DFT results

DFT-r2SCAN gives Hf4CuAu (P4/mmm) a N(E_F) including spin-orbit coupling of 0.39 per eV per atom.

r²SCAN+rVV10 gives SnSbSe3 (R3m) a N(E_F) including spin-orbit coupling of 0.57 per eV per atom.

DFT-r2SCAN predicts that AuPt2Sr8 (C2/m) has a N(E_F) including spin-orbit coupling of 0.64 per eV per atom.

DFT-r2SCAN predicts that MoCr2Ir5 (Fmm2) has a N(E_F) including spin-orbit coupling of 0.58 per eV per atom.